formula	method	remark	result
Ni(100)/monolayer InSe	r2SCAN+rVV10	the sheet didn't stay whole	unrelaxed work of adhesion 1.84 J m-2; interfacial spacing 1.98 angstrom; work function Φ of the contact 5.04 eV; vacuum-level shift ΔE_vac upon sheet adsorption -0.477 eV
Ti(0001)/monolayer GeS	r2SCAN+rVV10	the sheet didn't stay whole	unrelaxed work of adhesion 5.25 J m-2; work function Φ of the contact 4.63 eV; vacuum-level shift ΔE_vac upon sheet adsorption 0.227 eV
monolayer WSi2N4 on NiAl(110)	r2SCAN+rVV10	-	unrelaxed work of adhesion 0.327 J m-2; interfacial spacing 3.61 angstrom; work function Φ of the contact 4.90 eV; vacuum-level shift ΔE_vac upon sheet adsorption -0.399 eV
monolayer SnS2 on Cu(110)	r2SCAN+rVV10	the sheet didn't stay whole	unrelaxed work of adhesion 3.418 J m-2; interfacial spacing 1.601 angstrom; work function Φ of the contact 4.482 eV; vacuum-level shift ΔE_vac upon sheet adsorption 1.129 eV
Tl(0001)/monolayer WS2	r2SCAN+rVV10	-	unrelaxed work of adhesion 0.439 J m-2; interfacial spacing 3.16 angstrom; work function Φ of the contact 3.53 eV; vacuum-level shift ΔE_vac upon sheet adsorption 0.611 eV
NbN(100)/monolayer phosphorene	r2SCAN+rVV10	-	unrelaxed work of adhesion 1.41 J m-2; interfacial spacing 2.77 angstrom; work function Φ of the contact 3.28 eV; vacuum-level shift ΔE_vac upon sheet adsorption 0.887 eV
monolayer MoTe2 on Td-WTe2	r2SCAN+rVV10	-	unrelaxed work of adhesion 0.298 J m-2; interfacial spacing 3.49 angstrom; work function Φ of the contact 4.70 eV; vacuum-level shift ΔE_vac upon sheet adsorption 0.0194 eV
1T-TaSe2/monolayer PdSe2	r2SCAN+rVV10	-	unrelaxed work of adhesion 0.289 J m-2; interfacial spacing 3.136 angstrom; work function Φ of the contact 4.847 eV
V(100)/monolayer SnSe	r2SCAN+rVV10	the sheet didn't stay whole	unrelaxed work of adhesion 4.467 J m-2; work function Φ of the contact 3.880 eV; vacuum-level shift ΔE_vac upon sheet adsorption 0.708 eV
monolayer WSSe (S side down) on HfN(100)	r2SCAN+rVV10	-	unrelaxed work of adhesion 1.38 J m-2; interfacial spacing 2.81 angstrom; work function Φ of the contact 2.24 eV; vacuum-level shift ΔE_vac upon sheet adsorption 1.57 eV
Bi(0001)/monolayer SnSe2	r2SCAN+rVV10	-	unrelaxed work of adhesion 0.353 J m-2; interfacial spacing 3.114 angstrom; work function Φ of the contact 4.048 eV; vacuum-level shift ΔE_vac upon sheet adsorption 1.105 eV
TiN(100)/monolayer WSSe (S side down)	r2SCAN+rVV10	-	unrelaxed work of adhesion 0.658 J m-2; interfacial spacing 2.97 angstrom; work function Φ of the contact 2.86 eV; vacuum-level shift ΔE_vac upon sheet adsorption 0.645 eV
CoSi2(111)/monolayer arsenene	r2SCAN+rVV10	-	unrelaxed work of adhesion 0.634 J m-2; interfacial spacing 2.46 angstrom; work function Φ of the contact 5.28 eV; vacuum-level shift ΔE_vac upon sheet adsorption -0.828 eV